DFT results

Q: What does r2SCAN give for CoRh3Pt2 [C2/m, #12]?
A: The log moment slope with log volume is 1.77.

Task: estimate the r2SCAN result for Fe7Co [Im-3m, #229].
Answer: log moment slope with log volume 0.36 and hydrostatic bulk modulus 205 GPa

Task: estimate the r2SCAN result for ScFeRh2 [Fm-3m].
Answer: log moment slope with log volume 0.36 and hydrostatic bulk modulus 175 GPa

Q: What does r2SCAN give for BaCoAs2 [Fmm2, #42]?
A: The log moment slope with log volume is 2.32 and the hydrostatic bulk modulus is 55.6 GPa.

Task: estimate the r2SCAN result for RbEuPO4 [Pnma, #62].
Answer: log moment slope with log volume 0.01 and hydrostatic bulk modulus 62.0 GPa

Q: What does r2SCAN give for Re3Fe2 [P4_132, #213]?
A: The log moment slope with log volume is 1.99 and the hydrostatic bulk modulus is 293 GPa.

Q: What does r2SCAN give for Sc4C [P-3m1, #164]?
A: The log moment slope with log volume is 0.78 and the hydrostatic bulk modulus is 63.0 GPa.

Q: What does r²SCAN+U give for LiFe(AsO4)(OH) [P-1]?
A: The log moment slope with log volume is 0.03 and the hydrostatic bulk modulus is 81.2 GPa.

Q: What does r2SCAN give for CoIr [I41/amd]?
A: The log moment slope with log volume is 1.46 and the hydrostatic bulk modulus is 261 GPa.

Q: What does r2SCAN give for Fe5Si [P-3m1, #164]?
A: The log moment slope with log volume is 0.80.

Task: estimate the r2SCAN result for Ta3Fe8In [P3m1, #156].
Answer: log moment slope with log volume 1.28 and hydrostatic bulk modulus 174 GPa

Q: What does r²SCAN+U give for SrCa5Mn4Ga2O16 [Pm, #6]?
A: The log moment slope with log volume is 0.45 and the hydrostatic bulk modulus is 152 GPa.

Q: What does r2SCAN give for MnFeIrGa [F-43m, #216]?
A: The log moment slope with log volume is 1.04 and the hydrostatic bulk modulus is 165 GPa.

Task: estimate the r2SCAN result for FeZnGe [Pmmm, #47].
Answer: log moment slope with log volume 1.27 and hydrostatic bulk modulus 92.9 GPa

Q: What does r2SCAN give for MnCo3Al4 [P4/mmm, #123]?
A: The log moment slope with log volume is 2.95 and the hydrostatic bulk modulus is 140 GPa.

Task: estimate the r2SCAN result for TiV2W [Fm-3m, #225].
Answer: log moment slope with log volume 3.31 and hydrostatic bulk modulus 165 GPa

Q: What does r²SCAN+rVV10 give for Ca2FeCoB2 [P-4m2]?
A: The log moment slope with log volume is 1.88 and the hydrostatic bulk modulus is 49.2 GPa.

Task: estimate the r2SCAN result for Fe2NiCu [Pmmm].
Answer: log moment slope with log volume 0.44 and hydrostatic bulk modulus 181 GPa

Q: What does r2SCAN give for BaSrRhO3 [C2/m]?
A: The log moment slope with log volume is 0.16 and the hydrostatic bulk modulus is 104 GPa.

Task: estimate the r2SCAN result for DyCr4Al8 [I4/mmm] (remark: 4f moments left out).
Answer: log moment slope with log volume 1.00 and hydrostatic bulk modulus 97.4 GPa

Task: estimate the r2SCAN result for GdCuAs2 [P4/nmm].
Answer: log moment slope with log volume 0.02 and hydrostatic bulk modulus 94.7 GPa

Task: estimate the r2SCAN result for Cr5Ge3C [P6_3/mcm, #193].
Answer: log moment slope with log volume 2.45 and hydrostatic bulk modulus 72.7 GPa

Task: estimate the r2SCAN result for Ni9CuGa2 [P4/mmm, #123].
Answer: log moment slope with log volume 1.05 and hydrostatic bulk modulus 203 GPa

Task: estimate the r2SCAN result for CaCoRhP2 [I-4m2].
Answer: log moment slope with log volume 2.19 and hydrostatic bulk modulus 118 GPa